Formula	Space group	System	Theory	Remark	Result
scheelite-type potassium perrhenate	-	-	r2SCAN+rVV10	-	calculated electronic band gap 4.50 eV
Ta5Ge	Cmmm	-	DFT-r2SCAN	metallic, and in good metals electrons carry most of the heat	bulk/shear modulus ratio 3.12; P-wave velocity V_P 4.31 km/s; shear sound velocity 2.04 km/s; mean acoustic wave velocity 2.30 km/s; characteristic Debye temperature Θ 263 K; minimum phonon thermal conductivity 0.69 W/mK
MgRh2Sb	#225	-	DFT-r2SCAN	-	average Mg Bader charge 1.62 e; average Rh Bader charge -0.94 e; average Sb Bader charge 0.25 e
Sr2YCu2FeO7	#46	-	DFT-HSE06	-	largest magnitude of the magnetisation integrated over one Fe-centred atomic sphere 3.74 Bohr magnetons; largest magnitude of the magnetisation integrated over one Cu-centred atomic sphere 0.68 Bohr magnetons; largest magnitude of the magnetisation integrated over one O-centred atomic sphere 0.18 Bohr magnetons
Cs2ScPu3O12	R-3m	-	r2SCAN shifted to the HSE06 gap	-	calculated excess of the optical onset over the energy gap 0.08 eV; direct absorption edge (α = 10 μm⁻¹) 2.63 eV; α_dir(589 nm) 0.00 per μm; ideal PCE at 0.5 μm absorber thickness (direct transitions only) 11.3 %
Sr3HfV2O9(01-12) slab	#164	-	DFT-r2SCAN	-	work function Φ 3.24 eV
Fe2GaO2(BO3)	#55	-	r2SCAN+U	-	heat of formation -2.04 eV/atom
Ti4Nb2In	#12	-	DFT-r2SCAN	-	local magnetic moment on Nb -0.11 Bohr magnetons; local magnetic moment on In -0.05 Bohr magnetons
Ba4Pd2Au	#122	-	DFT-r2SCAN	-	volume-specific absorption cross-section σ_abs/V of a small sphere in H₂O (400–700 nm) 25 μm²/μm³; volume-specific absorption cross-section σ_abs/V of a small sphere in H₂O (700–1350 nm) 8.3 μm²/μm³
Na2Te4O9	P-1	-	DFT-r2SCAN	-	rate of change of the band gap with pressure -108 meV/GPa; calculated hydrostatic deformation potential of the gap (dE_g/dlnV) 2.84 eV; calculated volume deformation potential of the minimum direct band gap 2.98 eV; bulk modulus (K) 26.4 GPa
Ba2IrGa3	#194	-	DFT-r2SCAN	-	volume-specific absorption cross-section σ_abs/V of a small sphere in H₂O (400–700 nm) 18 μm²/μm³; volume-specific absorption cross-section σ_abs/V of a small sphere in H₂O (700–1350 nm) 7.4 μm²/μm³
Zn(HSeO3)2·2H2O	#14	electrons in the conduction band	HSE06 with spin–orbit coupling	-	thermopower S with 1e+18 carriers/cm³ at room temperature -616 uV/K; thermopower S with 1e+19 carriers/cm³ at room temperature -418 uV/K; thermopower S with 1e+20 carriers/cm³ at room temperature -227 uV/K; thermopower S with 1e+21 carriers/cm³ at room temperature -84 uV/K
Ag2NiRhF8(010) slab	#10	a half layer of NiF2 termination above Ag	DFT-r2SCAN	-	work function Φ 6.51 eV
NdPt2B	P6222	(10-10) surface, ending in 2 Pt over NdB	DFT-r2SCAN	-	work function Φ 4.20 eV
LaSe2S	#63	-	r2SCAN+rVV10	-	unscreened Drude ħω_p 6.68 eV; smallest principal Drude plasma energy ħω_p 0.25 eV; lowest plasmon energy 8.61 eV; −ε′/ε″ (633 nm) 3.3; total solar absorptance of an opaque surface 36 %
amorphous GeTeSe (atomic ratio Ge:Te:Se = 38:29:33)	-	-	r2SCAN with HSE06's shift	a learned potential made the glass	index of refraction at 1550 nm 3.404